Pd$_6$BiSe$_2$ (space group I4mm) was studied in r²SCAN, where its ρ × λ (worst axis) equals 76.5 ×10⁻¹⁶ Ω m².

VCoNiIr (space group Pmmm) was studied in r²SCAN, where its ρ × λ (worst axis) equals 13.4 ×10⁻¹⁶ Ω m² and its current spin polarisation P equals -53 %.

Within r²SCAN, Mo$_3$IrB$_3$ (space group Cmcm) is found to have a ρ × λ (worst axis) of 15.0 ×10⁻¹⁶ Ω m².

Within r²SCAN, NiAuSi$_2$ (space group P-3m1) is found to have a ρ × λ (worst axis) of 17.4 ×10⁻¹⁶ Ω m².

Within r²SCAN, LaMgSn$_2$ (space group I-42m) is found to have a ρ × λ (worst axis) of 102 ×10⁻¹⁶ Ω m².

Mg$_{14}$InSn (space group P4/mmm) was studied in r²SCAN, where its ρ × λ (worst axis) equals 11.7 ×10⁻¹⁶ Ω m².

Within r²SCAN, Ca3Ag3In (space group C2/m) is found to have a ρ × λ (worst axis) of 33.1 ×10⁻¹⁶ Ω m².

Within r²SCAN, CrMn5Co6 (space group Immm) is found to have a ρ × λ (worst axis) of 19.8 ×10⁻¹⁶ Ω m² and a current spin polarisation P of 76 %.